{"formula": "Ir4CuNi3", "sg": "Fmm2", "xc": "DFT (r2SCAN)", "unit cell volume [Å³]": 407.5, "number of formula units Z": 4}
{"formula": "tetragonal PbTiO3", "sg": "P4mm, tetragonal", "xc": "DFT (PBE)", "volume of the unit cell (Z = 1) [Å³]": 70.26, "volume per atom [Å³]": 14.05}
{"formula": "Mg2RhAl", "sg": "P63/mmc", "xc": "OFR2", "cell volume V (8 atoms) [Å³]": 137.8}
{"formula": "CoWN2", "sg": "P6_3mc, hexagonal", "xc": "PET-OMat-S (machine-learned potential)", "remark": "not the ground state", "unit cell volume (Z = 2) [Å³]": 83.45}
{"formula": "Si5C", "sg": "P3m1, trigonal", "xc": "DFT (LDA)", "conventional cell volume (Z = 1) [Å³]": 98.17}
{"formula": "CaWB4", "sg": "Pbam, orthorhombic", "xc": "DFT (r2SCAN)", "volume of the conventional unit cell (Z = 4) [Å³]": 252.7, "volume per atom [Å³]": 10.53}
{"formula": "BaSn2Br6", "sg": "P-31m, trigonal", "xc": "HSE06+D3", "unit cell volume (Z = 1) [Å³]": 332.5}
{"formula": "Ga2Al2PN3", "sg": "R3m, rhombohedral", "xc": "PET-MAD-S 1.6 (machine-learned potential)", "unit cell volume (hexagonal axes, 24 atoms) [Å³]": 305.6}
{"formula": "W2Mn2Al11", "sg": "P-1, triclinic", "xc": "DFT (r2SCAN)", "cell volume [Å³]": 222.0, "number of atoms in the cell": 15}
{"formula": "Ti3Mo3B4", "sg": "Amm2, orthorhombic", "xc": "DFT (r2SCAN)", "unit cell volume [Å³]": 227.2, "number of atoms in the cell": 20, "volume per atom [Å³]": 11.36}
{"formula": "ReFePdNi5", "sg": "P4/mmm", "xc": "AM05", "cell volume (Z = 1) [Å³]": 92.19}
{"formula": "ordered Ga0.5Al0.5Sb0.5As0.5", "sg": "Cm, monoclinic", "xc": "PET-OMAD-S (machine-learned potential)", "cell volume [Å³]": 205.0, "number of atoms in the cell": 8}
{"formula": "Fe3Pt4Ga", "sg": "Pmmm, orthorhombic", "xc": "DFT (r2SCAN)", "volume of the conventional unit cell (Z = 1) [Å³]": 113.0, "volume per atom [Å³]": 14.13}
{"formula": "SnPb5S6", "sg": "P-31m, trigonal", "xc": "DFT (LDA)", "volume of the unit cell [Å³]": 296.0, "number of formula units Z": 1, "volume per atom [Å³]": 24.66}
{"formula": "In2SnC", "sg": "P6_3/mmc, hexagonal", "xc": "hybrid DFT (HSE06)", "volume of the conventional unit cell [Å³]": 157.9, "number of atoms in the cell": 8, "volume per atom [Å³]": 19.74}
{"formula": "Ba3Pb2Sn2Ge2", "sg": "P-1, triclinic", "xc": "r2SCAN+rVV10", "unit cell volume [Å³]": 301.1, "number of formula units Z": 1}
{"formula": "CsMgAuS2", "sg": "Cmme", "xc": "DFT (r2SCAN)", "volume of the unit cell [Å³]": 548.3, "number of formula units Z": 4}
{"formula": "ZnIn2SnP4", "sg": "I-42m, tetragonal", "xc": "DFT (r2SCAN)", "volume of the conventional unit cell (16 atoms) [Å³]": 386.7, "volume per atom [Å³]": 24.17}
{"formula": "LuHf2NbO8", "sg": "I-4, tetragonal", "xc": "DFT (r2SCAN)", "conventional cell volume [Å³]": 273.7, "number of atoms in the cell": 24, "volume per atom [Å³]": 11.40}
{"formula": "Y4Ag2AuGa", "sg": "R-3m, rhombohedral", "xc": "DFT (r2SCAN)", "conventional cell volume (hexagonal axes) [Å³]": 560.9, "number of atoms in the cell": 24}
{"formula": "W2S3Se", "sg": "R3m, rhombohedral", "xc": "PET-MAD-S 1.6+D3(BJ) (machine-learned potential)", "unit cell volume (hexagonal axes) [Å³]": 666.5, "number of formula units Z": 6}
{"formula": "ordered Mg0.75Hg0.25Te", "sg": "P-43m, cubic", "xc": "r2SCAN+rVV10", "unit cell volume (8 atoms) [Å³]": 269.4, "volume per atom [Å³]": 33.68}
{"formula": "ScNi5", "sg": "F-43m, cubic", "xc": "DFT (r2SCAN)", "unit cell volume (24 atoms) [Å³]": 292.3}
{"formula": "orthorhombic PdGe", "xc": "optB88-vdW", "volume of the conventional unit cell [Å³]": 137.0, "number of atoms in the cell": 8}